DFT results

r2SCAN+U predicts that CuZnNiO3 (P2_1/c, #14) has a volume of the conventional unit cell of 242.2 Å³, a number of formula units Z of 4 and a volume per atom of 10.09 Å³.
r²SCAN predicts that CrNi9Zn2 (P4/mmm, #123) has a cell volume V of 131.6 Å³ and a number of formula units Z of 1.
PBEsol predicts that Rb2Au2Ti2PN3 (Fmm2, #42) has a unit cell volume of 943.1 Å³ and a number of formula units Z of 4.
r²SCAN gives Cs2KAg2Cl5 (Immm) a conventional cell volume of 649.4 Å³ and a number of atoms in the cell of 20.
rSCAN predicts that TiTaSi4 (C2/m) has a unit cell volume (24 atoms) of 349.3 Å³.
HSE06 gives CuGaW2O6 (R3, #146) a cell volume V (hexagonal axes) of 315.0 Å³ and a number of atoms in the cell of 30.
optB88-vdW predicts that La2Ir2Ga3 (C2/m, #12) has a unit cell volume of 296.8 Å³ and a number of formula units Z of 2.
r²SCAN gives Ag2ZnSiS4 (Pc, #7) a cell volume (Z = 2) of 332.7 Å³ and a volume per atom of 20.80 Å³.
PBEsol predicts that Cd2HgZnTe4 (Amm2, #38) has a unit cell volume of 522.6 Å³ and a number of atoms in the cell of 16.
r²SCAN predicts that SrTa3O4 (P4mm, #99) has a unit cell volume of 762.2 Å³, a number of formula units Z of 7 and a volume per atom of 13.61 Å³.
CHGNet 0.3.0 (machine-learned potential) predicts that TaMoAuAl5 (Pmm2, #25) (remark: doubtful: it relaxed to a cell whose proportions differ from the given one's by over 8%) has a volume of the unit cell of 126.7 Å³ and a number of formula units Z of 1.
PET-OMAD-S (machine-learned potential) gives Zn2PbSnTe4 (P2/m, #10) a unit-cell volume of 215.9 Å³ and a number of atoms in the cell of 8.
SevenNet-l3i5 (machine-learned potential) gives PtNi3Ge2Si2 (Pm, #6) a unit cell volume of 109.9 Å³ and a number of atoms in the cell of 8.
r²SCAN predicts that Be2FeRuSi2 (Amm2, #38) has a cell volume V of 125.0 Å³ and a number of formula units Z of 2.
r²SCAN gives CsS (P-62m, #189) a unit cell volume of 483.3 Å³, a number of atoms in the cell of 12 and a volume per atom of 40.28 Å³.
r²SCAN gives cubic potassium bromoplatinate (Fm-3m, #225) a unit cell volume of 1119 Å³ and a number of formula units Z of 4.
rVV10 gives Sr2BiNbO6 (Pmm2, #25) a cell volume (Z = 1) of 171.4 Å³.
rigid-ion Morse (force field) gives Ba2SiGeO6 (P2_1, #4) a cell volume of 341.3 Å³ and a number of formula units Z of 2.
CHGNet 0.3.0 (machine-learned potential) predicts that rutile palladium(II) fluoride (remark: doubtful: it relaxed to a cell whose proportions differ from the given one's by over 8%) has a unit cell volume of 83.07 Å³ and a number of atoms in the cell of 6.
r²SCAN predicts that Sc5HfTi2N8 (C2/m) has a volume of the conventional unit cell of 347.5 Å³, a number of atoms in the cell of 32 and a volume per atom of 10.86 Å³.
PET-OMat-S (machine-learned potential) predicts that W2MoGeC4 (P3m1, #156) has a conventional cell volume of 102.2 Å³ and a number of atoms in the cell of 8.
r2SCAN+rVV10 gives C10H12N4O3 (P21) a volume of the conventional unit cell of 482.0 Å³ and a number of formula units Z of 2.
r²SCAN gives Ti5TaRh2 (I4/mmm, #139) a cell volume (16 atoms) of 252.0 Å³.
r²SCAN gives Au2Sb3 (P6_3/mmc, #194) a conventional cell volume of 252.2 Å³ and a number of formula units Z of 2.
MACE-MPA-0 (machine-learned potential) gives Al4Ge (R-3m) a unit cell volume (hexagonal axes) of 1134 Å³, a number of formula units Z of 9 and a volume per atom of 25.20 Å³.
r²SCAN predicts that Ca3InN (Pm-3m, #221) has a unit cell volume of 119.5 Å³ and a number of atoms in the cell of 5.
PBEsol predicts that Rb3CrO8 (I-42m, #121) has a conventional cell volume (24 atoms) of 374.9 Å³ and a volume per atom of 15.62 Å³.
PBEsol gives TaPt2 (Immm) a volume of the unit cell of 93.34 Å³, a number of atoms in the cell of 6 and a volume per atom of 15.56 Å³.
PBE predicts that zirconium(IV) sulfide (Fm-3m, #225) has a cell volume (Z = 4) of 245.6 Å³.
r²SCAN predicts that collinsite (Ca2Mg(PO4)2·2H2O) has a unit cell volume (Z = 1) of 184.7 Å³.
EAM (force field) predicts that W5TaAl2 (P-4m2) has a unit-cell volume (8 atoms) of 136.3 Å³.
SevenNet-0 (machine-learned potential) gives CuInO2 (P3m1) a unit-cell volume (4 atoms) of 56.93 Å³ and a volume per atom of 14.23 Å³.